DFT results

PBE run on zinc-blende ZnO finished: cell volume V = 98.26 Å³, number of formula units Z = 4
MACE-MPA-0 (machine-learned potential) run on Rb2PbSe2O8 (R-3m) finished: cell volume (hexagonal axes, Z = 3) = 685.5 Å³, volume per atom = 17.58 Å³
optB86b-vdW run on TiTe3 (titanium telluride) (P2_1/m) finished: volume of the conventional unit cell = 214.8 Å³, number of formula units Z = 2, volume per atom = 26.85 Å³
MACE-MPA-0 (machine-learned potential) run on Ba2HgAs2 (Cmc21) finished: cell volume V (20 atoms) = 671.4 Å³
PBEsol run on Ni3AuZn (C2/c) finished: unit cell volume = 243.5 Å³, number of formula units Z = 4
HSE06 run on KCO2H (Cmcm) finished: unit cell volume = 286.1 Å³, number of atoms in the cell = 20, volume per atom = 14.30 Å³
r2SCAN+rVV10 run on Cs4Sc14S21 (C2/m) finished: unit cell volume (Z = 2) = 1885 Å³, volume per atom = 24.17 Å³
HSE06 run on Nb3Mo3PbSi (R3) finished: unit cell volume (hexagonal axes) = 397.4 Å³, number of formula units Z = 3
HSE06 run on Fe5Tb3O12 garnet finished: volume of the unit cell (160 atoms) = 1904 Å³
SevenNet-0 (machine-learned potential) run on BeMg3Hg3Te7 (beryllium magnesium mercury telluride) (R3m) finished: unit cell volume (hexagonal axes) = 1409 Å³, number of atoms in the cell = 42
PET-MAD-S 1.6 (machine-learned potential) run on ScNbO4 (scandium niobium oxide) (Cmc2_1) finished: cell volume (Z = 4) = 303.1 Å³
MACE-MPA-0 (machine-learned potential) run on Mg5Cu3 intermetallic (Cmmm) finished: cell volume V (Z = 2) = 274.8 Å³